Computed values

Task: estimate the r2SCAN with HSE06 band edges result for Al on Sn's site in Al4SnO7 (Pmn21).
Answer: luminescence band width at 300 K for capture of a hole by the defect with charge -1 0.68 eV

Q: What does r2SCAN with HSE06 band edges give for Ge-site Sb in monoclinic SrGa₂Ge₂O₈ (P2₁/c, No. 14) (on the 4e position, fractional coordinates 0.44, 0.7, 0.06)?
A: The luminescence band width at 300 K for capture of a hole by the defect with charge 0 is 0.81 eV.

Task: estimate the r2SCAN with HSE06 band edges result for an Ir vacancy in rhombohedral Y₃IrO₆ (R3̄, No. 148) (crystallographic site 3a located at 0, 0, 0) (remark: further charges may be stable).
Answer: full width at half maximum of the emission band at 300 K for electron capture at charge -2 0.58 eV

Task: estimate the r2SCAN with HSE06 band edges result for a P interstitial in tetragonal BeSnP₂ (I4̄2d, No. 122).
Answer: luminescence band width at 300 K for capture of a hole by the defect with charge -1 0.28 eV

Task: estimate the r2SCAN with HSE06 band edges result for C-site Al in antifluorite diberyllium carbide (remark: further charges may be stable).
Answer: luminescence band width at 300 K for capture of a hole by the defect with charge -1 0.48 eV

Task: estimate the r2SCAN with HSE06 band edges result for an O interstitial in orthorhombic yttrium molybdate (Pba2, No. 32).
Answer: luminescence band width at 300 K for capture of a hole by the defect with charge -2 0.68 eV

Task: estimate the r2SCAN with HSE06 band edges result for a Li vacancy in rhombohedral Li₂ScIO₆ (R3, No. 146) (crystallographic site 3a located at 0, 0, 0.49) (remark: further charges may be stable).
Answer: full width at half maximum of the emission band at 300 K for electron capture at charge 0 0.71 eV

Q: What does r2SCAN with HSE06 band edges give for a P vacancy in triclinic BaP₈ (P1̄, No. 2) (Wyckoff site 2i, x = 0.1, y = 0.38, z = 0.67) (remark: further charges may be stable)?
A: The full width at half maximum of the emission band at 300 K for electron capture at charge 0 is 0.25 eV.

Q: What does r2SCAN+rVV10 with HSE06 band edges give for I on Te's site in sulvanite-type Cu3VTe4 (P-43m) (remark: further charges may be stable)?
A: The full width at half maximum of the emission band at 300 K for electron capture at charge +1 is 0.17 eV.

Q: What does r2SCAN with HSE06 band edges give for a S vacancy in orthorhombic strontium thioaluminate (Fddd, No. 70) (32h position, fractional coordinates 0.0, 0.25, 0.67) (remark: further charges may be stable)?
A: The full width at half maximum of the emission band at 300 K for electron capture at charge +2 is 0.67 eV.

Q: What does r2SCAN+rVV10 with HSE06 band edges give for Se on the In site in orthorhombic InAsSe₃ (Cmc2₁, No. 36) (remark: further charges may be stable)?
A: The luminescence band width at 300 K for capture of a hole by the defect with charge -1 is 0.26 eV.

Task: estimate the r2SCAN+rVV10 with HSE06 band edges result for a F vacancy in monoclinic vanadium trifluoride oxide (P2₁/c, No. 14) (on the 4e position, fractional coordinates 0.41, 0.61, 0.81) (remark: further charges may be stable).
Answer: luminescence band width at 300 K for capture of a hole by the defect with charge 0 0.57 eV

Q: What does r2SCAN+rVV10 with HSE06 band edges give for an interstitial H atom in I-copper tungsten sulfide?
A: The luminescence band width at 300 K for capture of a hole by the defect with charge 0 is 0.26 eV.

Task: estimate the r2SCAN+rVV10 with HSE06 band edges result for Te on In's site in In2MoO4(TeO3)2 (P21/c) (site 4e at 0.18 0.74 0.13) (remark: further charges may be stable).
Answer: full width at half maximum of the emission band at 300 K for electron capture at charge +3 0.62 eV

Q: What does r2SCAN+rVV10 with HSE06 band edges give for Sb-site Te in orthorhombic diantimony triselenide (4c (0.03, 0.25, 0.17)) (remark: further charges may be stable)?
A: The luminescence band width at 300 K for capture of a hole by the defect with charge -1 is 0.29 eV.

Task: estimate the r2SCAN+rVV10 with HSE06 band edges result for Zr on the Ac site in monoclinic Cs₂Ac₂ZrSe₆ (C2/m, No. 12) (remark: further charges may be stable).
Answer: luminescence band width at 300 K for capture of a hole by the defect with charge 0 0.31 eV

Q: What does r2SCAN with HSE06 band edges give for Zn-site Mn in triclinic AgZn₃InS₅ (P1, No. 1) (crystallographic site 1a located at 0.5, 0.94, 0.79)?
A: The full width at half maximum of the emission band at 300 K for electron capture at charge +1 is 0.24 eV.

Task: estimate the r2SCAN+rVV10 with HSE06 band edges result for a Se vacancy in tetragonal CuInGeSe₄ (I4̄, No. 82).
Answer: luminescence band width at 300 K for capture of a hole by the defect with charge -1 0.29 eV

Q: What does r2SCAN with HSE06 band edges give for Te-site Sb in tetragonal scandium tellurate (P4₂/mnm, No. 136) (remark: further charges may be stable)?
A: The full width at half maximum of the emission band at 300 K for electron capture at charge 0 is 0.65 eV.

Q: What does r2SCAN with HSE06 band edges give for a Ca interstitial in K2NiF4-type calcium orthosilicate (remark: further charges may be stable)?
A: The luminescence band width at 300 K for capture of a hole by the defect with charge +1 is 0.74 eV.

Q: What does r2SCAN with HSE06 band edges give for Si on B's site in CaGaO(BO3) (Ccc2)?
A: The luminescence band width at 300 K for capture of a hole by the defect with charge 0 is 0.93 eV.

Q: What does r2SCAN+rVV10 with HSE06 band edges give for an interstitial Cu atom in monoclinic iodosyl sulfate (C2/c, No. 15) (remark: further charges may be stable)?
A: The luminescence band width at 300 K for capture of a hole by the defect with charge +1 is 0.49 eV.

Task: estimate the r2SCAN with HSE06 band edges result for Mo on the Al site in orthorhombic aluminium molybdate.
Answer: luminescence band width at 300 K for capture of a hole by the defect with charge 0 0.56 eV

Task: estimate the r2SCAN with HSE06 band edges result for Ca on the Ge site in tetragonal garnet calcium metagermanate (site multiplicity 4, Wyckoff letter b, coordinates 0, 0.25, 0.62) (remark: further charges may be stable).
Answer: full width at half maximum of the emission band at 300 K for electron capture at charge -1 0.75 eV

Task: estimate the r2SCAN with HSE06 band edges result for a Pt vacancy in rhombohedral Sr₃ZnPtO₆ (R3̄c, No. 167) (remark: further charges may be stable).
Answer: full width at half maximum of the emission band at 300 K for electron capture at charge -3 0.62 eV

Q: What does r2SCAN with HSE06 band edges give for N-site P in gamma-trigermanium tetranitride (remark: further charges may be stable)?
A: The full width at half maximum of the emission band at 300 K for electron capture at charge +4 is 0.56 eV.

Task: estimate the r2SCAN with HSE06 band edges result for Mg on Ga's site in LiGaSi2O6 (C2/c) (remark: further charges may be stable; The perfect crystal gains by a distortion that a defect or a carrier set off in another calculation, so it is probably unstable at 0 K, and these numbers are for the undistorted form).
Answer: full width at half maximum of the emission band at 300 K for electron capture at charge 0 0.85 eV

Q: What does r2SCAN with HSE06 band edges give for O-site Cl in brannerite-type magnesium metavanadate (Wyckoff site 4i, x = 0.35, y = 0, z = 0.89)?
A: The luminescence band width at 300 K for capture of a hole by the defect with charge 0 is 0.51 eV.

Task: estimate the r2SCAN with HSE06 band edges result for Sr vacancy in Sr2InTaO6 (C2/m) (remark: further charges may be stable).
Answer: full width at half maximum of the emission band at 300 K for electron capture at charge -1 0.70 eV

Q: What does r2SCAN+rVV10 with HSE06 band edges give for Te-site Sb in tetragonal barium ditelluride (I4/mcm, No. 140)?
A: The full width at half maximum of the emission band at 300 K for electron capture at charge 0 is 0.29 eV.

Q: What does r2SCAN with HSE06 band edges give for Bi on the Mo site in monoclinic dibismuth trimolybdenum dodecaoxide (P2₁/c, No. 14) (on the 4e position, fractional coordinates 0.04, 0.61, 0.42)?
A: The full width at half maximum of the emission band at 300 K for electron capture at charge 0 is 0.60 eV.

Task: estimate the r2SCAN with HSE06 band edges result for an Al interstitial in scandium orthoaluminate perovskite (Pnma, No. 62) (remark: further charges may be stable).
Answer: luminescence band width at 300 K for capture of a hole by the defect with charge +2 0.74 eV